Computed values

tetragonal CdSiAs₂(101)/tetragonal CdGeAs₂(101) heterointerface, fit 2
functional: r2SCAN+rVV10 with HSE06 band edges
remark: not checked against measurements
valence-band offset (CdSiAs₂ minus CdGeAs₂): -0.28 eV
conduction-band offset (CdSiAs₂ minus CdGeAs₂): 0.72 eV